Computed values

According to DFT-r2SCAN, Na2AuSb (Cmcm) has a cell volume V of 412.0 Å³ and a number of formula units Z of 4.
At the DFT-PBEsol level, EuSn3 (P4/mmm) shows a cell volume V of 102.6 Å³ and a number of atoms in the cell of 4.